DFT results

With DFT-r2SCAN, we obtain for Ga3Mg5 in Fmmm an abs. cross section per particle volume (small sphere in water, 400–700 nm) of 6.7 μm²/μm³ and an abs. cross section per particle volume (small sphere in water, 700–1350 nm) of 2.3 μm²/μm³.
Calculations on Mo4N3 in Imm2 with DFT-r2SCAN yield an abs. cross section per particle volume (small sphere in water, 400–700 nm) of 12 μm²/μm³ and an abs. cross section per particle volume (small sphere in water, 700–1350 nm) of 4.1 μm²/μm³.
With DFT-r2SCAN, we obtain for PdIrMg4Si2 in P-6m2 an abs. cross section per particle volume (small sphere in water, 400–700 nm) of 16 μm²/μm³ and an abs. cross section per particle volume (small sphere in water, 700–1350 nm) of 6.1 μm²/μm³.
With DFT-r2SCAN, we obtain for BiPd5 in C2/m an abs. cross section per particle volume (small sphere in water, 400–700 nm) of 17 μm²/μm³ and an abs. cross section per particle volume (small sphere in water, 700–1350 nm) of 3.8 μm²/μm³.
With DFT-r2SCAN, we obtain for ZnRhNiFe in F-43m an abs. cross section per particle volume (small sphere in water, 400–700 nm) of 11 μm²/μm³ and an abs. cross section per particle volume (small sphere in water, 700–1350 nm) of 5.9 μm²/μm³.
With DFT-r2SCAN, we obtain for AlAu4Cu3 in I4/mmm an abs. cross section per particle volume (small sphere in water, 400–700 nm) of 29 μm²/μm³ and an abs. cross section per particle volume (small sphere in water, 700–1350 nm) of 0.90 μm²/μm³.
With DFT-r2SCAN, we obtain for Ta2Ni3Ga in P63/mmc an abs. cross section per particle volume (small sphere in water, 400–700 nm) of 13 μm²/μm³ and an abs. cross section per particle volume (small sphere in water, 700–1350 nm) of 4.2 μm²/μm³.
With DFT-r2SCAN, we obtain for Y2NiGa3 in Pmm2 an abs. cross section per particle volume (small sphere in water, 400–700 nm) of 21 μm²/μm³ and an abs. cross section per particle volume (small sphere in water, 700–1350 nm) of 5.6 μm²/μm³.
Calculations on YNiRhSn in F-43m with DFT-r2SCAN yield an abs. cross section per particle volume (small sphere in water, 400–700 nm) of 20 μm²/μm³ and an abs. cross section per particle volume (small sphere in water, 700–1350 nm) of 6.9 μm²/μm³.
With DFT-r2SCAN, we obtain for Hf2IrZn in P4/mmm an abs. cross section per particle volume (small sphere in water, 400–700 nm) of 16 μm²/μm³ and an abs. cross section per particle volume (small sphere in water, 700–1350 nm) of 5.8 μm²/μm³.
With DFT-r2SCAN, we obtain for Ni3S2 in R32 an abs. cross section per particle volume (small sphere in water, 400–700 nm) of 26 μm²/μm³ and an abs. cross section per particle volume (small sphere in water, 700–1350 nm) of 4.5 μm²/μm³.
With DFT-r2SCAN, we obtain for NbSiSb in P4/nmm an abs. cross section per particle volume (small sphere in water, 400–700 nm) of 5.9 μm²/μm³ and an abs. cross section per particle volume (small sphere in water, 700–1350 nm) of 2.7 μm²/μm³.
Calculations on BiNiMg14 in P-6m2 with DFT-r2SCAN yield an abs. cross section per particle volume (small sphere in water, 400–700 nm) of 7.7 μm²/μm³ and an abs. cross section per particle volume (small sphere in water, 700–1350 nm) of 2.3 μm²/μm³.
Calculations on In5CoSm in P4/mmm with DFT-r2SCAN yield an abs. cross section per particle volume (small sphere in water, 400–700 nm) of 11 μm²/μm³ and an abs. cross section per particle volume (small sphere in water, 700–1350 nm) of 4.7 μm²/μm³.
Calculations on Pa2CH2 in P-3m1 with DFT-r2SCAN yield an abs. cross section per particle volume (small sphere in water, 400–700 nm) of 14 μm²/μm³ and an abs. cross section per particle volume (small sphere in water, 700–1350 nm) of 8.0 μm²/μm³.
With DFT-r2SCAN, we obtain for Sc2YGeC in P4/mmm an abs. cross section per particle volume (small sphere in water, 400–700 nm) of 12 μm²/μm³ and an abs. cross section per particle volume (small sphere in water, 700–1350 nm) of 4.8 μm²/μm³.
With DFT-r2SCAN, we obtain for Ir4MgSc3 in R-3m an abs. cross section per particle volume (small sphere in water, 400–700 nm) of 23 μm²/μm³ and an abs. cross section per particle volume (small sphere in water, 700–1350 nm) of 4.8 μm²/μm³.
With DFT-r2SCAN, we obtain for AlTi in I41/amd an abs. cross section per particle volume (small sphere in water, 400–700 nm) of 16 μm²/μm³ and an abs. cross section per particle volume (small sphere in water, 700–1350 nm) of 4.9 μm²/μm³.
With DFT-r2SCAN, we obtain for ScY3Si2C in Immm an abs. cross section per particle volume (small sphere in water, 400–700 nm) of 16 μm²/μm³ and an abs. cross section per particle volume (small sphere in water, 700–1350 nm) of 4.6 μm²/μm³.
Calculations on Y3Mg3CuZnGa in P-6 with DFT-r2SCAN yield an abs. cross section per particle volume (small sphere in water, 400–700 nm) of 22 μm²/μm³ and an abs. cross section per particle volume (small sphere in water, 700–1350 nm) of 5.7 μm²/μm³.
With DFT-r2SCAN, we obtain for PtCu5Au6 in Immm an abs. cross section per particle volume (small sphere in water, 400–700 nm) of 26 μm²/μm³ and an abs. cross section per particle volume (small sphere in water, 700–1350 nm) of 3.6 μm²/μm³.
Calculations on Nd3Cu4Ge4 in Immm with DFT-r2SCAN yield an abs. cross section per particle volume (small sphere in water, 400–700 nm) of 12 μm²/μm³ and an abs. cross section per particle volume (small sphere in water, 700–1350 nm) of 4.9 μm²/μm³.
With DFT-r2SCAN, we obtain for GaNb5B2 in I4/mcm an abs. cross section per particle volume (small sphere in water, 400–700 nm) of 12 μm²/μm³ and an abs. cross section per particle volume (small sphere in water, 700–1350 nm) of 4.3 μm²/μm³.
Calculations on CrS2 in Fd-3m with DFT-r2SCAN yield an abs. cross section per particle volume (small sphere in water, 400–700 nm) of 12 μm²/μm³ and an abs. cross section per particle volume (small sphere in water, 700–1350 nm) of 15 μm²/μm³.